DFT results

The (100) surface of tetragonal LuPt2Si2 [P4/nmm] (LuPt2Si2-terminated, with LuPt2Si2 beneath) was studied in DFT (r2SCAN), where its surface energy equals 1.43 J/m2.

Within DFT (r2SCAN), the (100) surface of orthorhombic ErCoSi [Pnma] (Si-terminated, with Co beneath) (remark: 4f moments left out) is found to have a moment within spheres of topmost atoms (Co) of 0.03 μB.

Within hybrid DFT (HSE06), monoclinic Mg2Rh3O8 [C2/m] is found to have a theoretical band gap of 0.68 eV.

monoclinic Tl2InPaSe4 [P2/m] was studied in r2SCAN+rVV10, where its resistivity times mean free path along worst axis equals 177 ×10⁻¹⁶ Ω m².

triclinic TlIn2TiI6 [P1] was studied in r2SCAN+U+rVV10, where its site moments (Ti) equals 0.97 μB.

The (1-10) surface of triclinic C12H10Eu2O16 [P-1] (H-terminated, with a half layer of O and H beneath) was studied in r2SCAN+rVV10, where its filled surface states above valence top equals 0.14 eV and its tensile surface stress averaged over directions equals 0.5 N/m.

Within r2SCAN+rVV10, monoclinic Ba2LaAl2Sb4 [C2/m] is found to have a colour CIELAB (L*) of 68, a colour CIELAB (a*) of 2, a colour CIELAB (b*) of -5 and a colour CIELAB (C*) of 6.

Within DFT (r2SCAN), Ta3SiC2 [P63/mmc] is found to have a states at Fermi level with spin-orbit coupling of 0.48 per eV per atom and a cohesive energy with spin-orbit coupling of 7.65 eV/atom.

hexagonal Rb5PdAs2 [P6_3/mmc] was studied in r2SCAN+rVV10, where its magnetic moment equals 0.00 μB/atom.

YOBr on GeI2 was studied in r2SCAN+rVV10 with HSE06 band edges, where its electron barrier from the lower sheet into the upper equals 1.43 eV.

monoclinic Rb2CeBr4F2 [C2/m] was studied in hybrid DFT (HSE06), where its theoretical least direct gap equals 2.40 eV and its theoretical band gap with spin-orbit coupling equals 2.29 eV.

Within HSE06 + SOC, electron transport in paralaurionite (Pb(OH)Cl) is found to have a Seebeck coefficient at 900 K (doping 1e+18 per cm³) of -606 μV/K, a Seebeck coefficient at 900 K (doping 1e+19 per cm³) of -408 μV/K, a Seebeck coefficient at 900 K (doping 1e+20 per cm³) of -215 μV/K and a Seebeck coefficient at 900 K (doping 1e+21 per cm³) of -63 μV/K.